Calculated properties

- Mg3ZnO4 (P-43m), O vacancy: HSE06 (remark: further charges may be stable) transition level above valence band (+2/+1) 2.08 eV, transition level below conduction band (+2/+1) 2.37 eV, transition level above valence band (+1/0) 2.68 eV, transition level below conduction band (+1/0) 1.77 eV
- h-BN, boron on the nitrogen site (B_N): r2SCAN (remark: B_N(+1) may not be converged) transition level above valence band (+1/0) 0.28 eV
- SrSbS2F (P-1), oxygen at the fluorine position (O_F), Wyckoff 2i, at 0.5 0.25 1.0 in direct coordinates: r2SCAN+rVV10 with HSE06 band edges transition level above valence band (+2/+1) 0.24 eV, transition level below conduction band (+2/+1) 1.82 eV
- HfMo2O8 (P-31c), Nb on Mo's site: DD-RSH-CAM (remark: further charges may be stable) transition level above valence band (+2/+1) 2.62 eV, transition level below conduction band (+2/+1) 3.62 eV, transition level above valence band (+1/-1) 2.81 eV, transition level below conduction band (+1/-1) 3.43 eV
- MgZn3Se4 (I-42m), Zn on Se's site: HSE06 transition level above valence band (+2/+1) 1.59 eV, transition level below conduction band (+2/+1) 1.09 eV, transition level above valence band (+1/0) 1.71 eV, transition level below conduction band (+1/0) 0.97 eV, transition level above valence band (0/-1) 2.58 eV, transition level below conduction band (0/-1) 0.10 eV
- α-Al2O3 (R-3c), La on Al's site next to Zr on Al's site: PBE0 (remark: some electrons of La_Al–Zr_Al(-2) may be the host's own) transition level above valence band (-1/-2) 8.37 eV
- CsAu2F7 (C2/c), F vacancy, site 8f at 0.13 0.03 0.05: HSE06 transition level above valence band (+1/0) 1.68 eV, transition level below conduction band (+1/0) 2.33 eV, transition level above valence band (0/-1) 3.32 eV, transition level below conduction band (0/-1) 0.69 eV
- InVO4-V, cobalt at the indium position (Co_In): HSE06 (remark: further charges may be stable) transition level above valence band (0/-1) 1.45 eV, transition level below conduction band (0/-1) 1.58 eV
- monoclinic HfO2 (P21/c), hydrogen at the oxygen position (H_O), Wyckoff 4e, x = 0.43, y = 0.17, z = 0.66: r2SCAN with HSE06 band edges transition level above valence band (+1/0) 5.03 eV, transition level below conduction band (+1/0) 0.66 eV
- La2MgZnTe5 (Cmc21), fluorine at the tellurium position (F_Te), 4a site at (0, 0.29, 0.02): HSE06 (remark: further charges may be stable) transition level above valence band (+1/0) 1.34 eV, transition level below conduction band (+1/0) 0.04 eV
- Mg2ZnP2 (P3m1), interstitial H: r2SCAN with HSE06 band edges transition level above valence band (+1/-1) 1.10 eV, transition level below conduction band (+1/-1) 0.55 eV
- Ag3BiS3 (P21/c), missing bismuth atom (v_Bi): r2SCAN with HSE06 band edges (remark: further charges may be stable) transition level above valence band (+1/-1) 0.77 eV, transition level below conduction band (+1/-1) 1.12 eV, transition level above valence band (-1/-3) 1.36 eV, transition level below conduction band (-1/-3) 0.52 eV
- ilmenite-type CuVO3 (R-3), hydrogen interstitial (H_i): r2SCAN with HSE06 band edges transition level above valence band (+1/0) 0.95 eV, transition level below conduction band (+1/0) 0.50 eV, transition level above valence band (0/-1) 1.44 eV, transition level below conduction band (0/-1) 0.01 eV
- BiSb7Te12 (C2/m), fluorine at the tellurium position (F_Te), 8j, frac. coords. 0.03 0.38 0.35: r2SCAN+rVV10 with HSE06 band edges transition level above valence band (+1/-1) 0.37 eV, transition level below conduction band (+1/-1) 0.11 eV
- Cu2HfSe3 (C2/m), niobium at the hafnium position (Nb_Hf): HSE06 transition level above valence band (+1/0) 0.42 eV, transition level below conduction band (+1/0) 0.85 eV
- BaNb2O4 (Pbcm), hydrogen interstitial (H_i): DD-RSH-CAM (remark: further charges may be stable) transition level above valence band (+1/-1) 0.05 eV, transition level below conduction band (+1/-1) 1.52 eV
- NaZnPO4 (P21/c), O vacancy, site 4e at 0.31 0.64 0.09: HSE06 (remark: further charges may be stable) transition level above valence band (+2/0) 2.49 eV, transition level below conduction band (+2/0) 3.38 eV
- Ge3F8 (P21/c), missing fluorine atom (v_F), Wyckoff 4e, x = 0.33, y = 0.19, z = 0.04: r2SCAN+rVV10 with HSE06 band edges transition level above valence band (+1/-1) 2.79 eV, transition level below conduction band (+1/-1) 3.09 eV
- alpha-Mg3As2, germanium at the arsenic position (Ge_As), 8a site at (0, 0, 0): DD-RSH-CAM transition level above valence band (+1/0) 0.30 eV, transition level below conduction band (+1/0) 2.02 eV, transition level above valence band (0/-1) 0.92 eV, transition level below conduction band (0/-1) 1.41 eV
- ZnO, missing oxygen atom (v_O): HSE06 transition level above valence band (+2/0) 1.63 eV, transition level below conduction band (+2/0) 0.90 eV
- CaC2 (I4/mmm), C vacancy: HSE06 transition level above valence band (+1/0) 1.57 eV, transition level below conduction band (+1/0) 1.04 eV
- WSeS (P-6m2), hydrogen interstitial (H_i): DD-RSH-CAM transition level above valence band (+1/0) 1.19 eV, transition level below conduction band (+1/0) 0.05 eV
- delafossite CuScO2 (R-3m), Co on Sc's site: HSE06 transition level above valence band (0/-1) 0.33 eV, transition level below conduction band (0/-1) 3.27 eV
- orthorhombic perovskite LaInO3, zirconium at the lanthanum position (Zr_La): r2SCAN with HSE06 band edges (remark: further charges may be stable) transition level above valence band (+1/-1) 4.24 eV
- ordered MgTe0.8Se0.2 (P3m1), missing selenium atom (v_Se), 1b site (1/3, 2/3, 0.02): r2SCAN+rVV10 with HSE06 band edges transition level above valence band (+2/0) 1.53 eV, transition level below conduction band (+2/0) 1.18 eV
- La2O3 glass, platinum interstitial (Pt_i), arithmetic mean over sites: HSE06 (remark: this method failed its lab check; a learned potential made the glass) transition level above valence band (+4/+3) 0.99 eV, transition level below conduction band (+4/+3) 3.77 eV, transition level above valence band (+3/+2) 0.96 eV, transition level below conduction band (+3/+2) 3.81 eV, transition level above valence band (+2/+1) 2.71 eV, transition level below conduction band (+2/+1) 2.06 eV
- HfZrO4 (Pc), Ga on Hf's site next to Sr on Hf's site, an ordered alloy: r2SCAN (remark: the host may rearrange around Ga_Hf–Sr_Hf(-1)) transition level above valence band (-1/-3) 0.98 eV
- SrLaSbTe (R3m), missing antimony atom (v_Sb): HSE06 transition level above valence band (+3/+2) 0.23 eV, transition level below conduction band (+3/+2) 0.68 eV
- MgMoN2 (P63/mmc), native molybdenum interstitial (Mo_i): r2SCAN with HSE06 band edges transition level above valence band (+1/0) 0.65 eV, transition level below conduction band (+1/0) 0.60 eV
- PbTi3O7 (P21/m), Ti on Pb's site: r2SCAN with HSE06 band edges (remark: further charges may be stable) transition level above valence band (+2/+1) 2.86 eV
- InF3 (R-3c), Al on In's site: r2SCAN with HSE06 band edges transition level above valence band (+1/0) 2.00 eV, transition level below conduction band (+1/0) 4.46 eV
- Lu4Zr3O12 (P1), Hf on Lu's site, site 1a at 0 0 0: HSE06 transition level above valence band (+1/-1) 5.18 eV, transition level below conduction band (+1/-1) 0.77 eV